First-principles data

compound, symmetry, case, theory, remark, result
ordered Ta0.5Nb0.5Rh3, #123, under biaxial strain of -4.5% in the (001) plane, DFT (PBEsol), -, calculated band gap 0.00 eV
YGe3, Cmcm, (150) surface, DFT-LDA, -, work function 4.03 eV
Nb2NdPrO8, #82, -, HSE06 hybrid DFT, 4f levels left out, calculated least direct gap 5.73 eV
"LiBr(110)/Si(110), coincidence cell 3", -, -, r²SCAN+rVV10 with HSE06 band edges, -, valence offset (film less substrate) -3.10 eV; conduction offset (film less substrate) 1.91 eV
SnTi3C(021) surface, #63, "top layer Ti, then Sn", r2SCAN meta-GGA, -, work function 4.31 eV
stillwellite-type BaBPO5, -, boron-site beryllium, HSE06 hybrid DFT, further charges may be stable, transition level above valence band (+1/0) 0.61 eV; transition level below conduction band (+1/0) 6.92 eV; transition level above valence band (0/-1) 0.89 eV; transition level below conduction band (0/-1) 6.64 eV
Pd2YSi(100) surface, #62, film thickness 10.9 Å, rMS-RPBEl, doubtful: it includes the strain energy of another functional's geometry, surface energy 1.64 J/m²
Fm-3m Au(111) on C2/c SnNb2O6(100), -, -, r²SCAN+rVV10, this method failed a lab check: work of separation, work of separation 0.708 J/m²
Sc2Ca2O5, #55, -, r2SCAN meta-GGA, -, calculated least direct gap 3.80 eV
GaZnLa3Se7, #173, "zinc-on-gallium antisite defect, defect formation energy minimized over growth conditions", r²SCAN+rVV10 with HSE06 band edges, -, formation energy with Fermi level at valence band top (charge +1) 0.98 eV; formation energy with Fermi level at valence band top (charge -1) 1.49 eV
AlPtZr2, #38, -, r2SCAN meta-GGA, -, absorption of a small sphere in water (400 to 700 nm) 16 μm²/μm³; absorption of a small sphere in water (700 to 1350 nm) 4.9 μm²/μm³
YZn2SbO6, R3, -, HISS, -, calculated band gap 5.27 eV
InAl2YN4, #12, -, SevenNet-0 (machine-learned potential), -, bulk modulus 192 GPa
P42/nmc ZrO2(100) on Pm-3m LaAlO3(110), -, -, r²SCAN+rVV10 with HSE06 band edges, -, valence offset (film less substrate) 0.38 eV; conduction offset (film less substrate) 1.20 eV
C2H2AgClN2S2(010) surface, #19, "top layer H, then S, N and C, from the bulk band edges", HSE06 hybrid DFT, -, surface ionization energy 6.14 eV
AlZr2B2, #65, -, r2SCAN meta-GGA, -, states at the Fermi level per eV per atom of its element (Zr 4d) 0.47; states at the Fermi level per eV per atom of its element (Al 3p) 0.14; states at the Fermi level per eV per atom of its element (B 2p) 0.056
EuB2H6, C2/m, -, r2SCAN meta-GGA, -, volume 8.5 Å³ per atom
In3SbTe2, #164, -, r²SCAN+rVV10, -, absorption of a small sphere in water (400 to 700 nm) 12 μm²/μm³; absorption of a small sphere in water (700 to 1350 nm) 8.9 μm²/μm³
Al3AsS3(130) surface, #36, -, r2SCAN meta-GGA, -, surface energy 0.60 J/m²
Al2Ni2Y, #129, -, r2SCAN meta-GGA, -, absorption of a small sphere in water (400 to 700 nm) 26 μm²/μm³; absorption of a small sphere in water (700 to 1350 nm) 6.0 μm²/μm³
Al2O3, #12, at T = 600 K, r2SCAN meta-GGA, -, lattice thermal conductivity 13 W/(m K); isotopically pure lattice thermal conductivity 13 W/(m K); lattice thermal conductivity in 100 nm grains 8.7 W/(m K); lattice thermal diffusivity 3.2 mm²/s; isochoric heat capacity 3.95 MJ/(m³ K); heat capacity weighted anharmonic linewidth percent of frequency 1.6
LaNi3In2, P-62m, -, r2SCAN meta-GGA, -, shear modulus 34 GPa; Young's modulus 93 GPa
marcasite-type NiSe2, Pnnm, -, r2SCAN meta-GGA, -, bulk modulus 78 GPa
BiB3O6, Pca21, "Bi vacancy, in the growth that favours it most", r²SCAN with HSE06 band edges, further charges may be stable, formation energy with Fermi level in mid gap 1.51 eV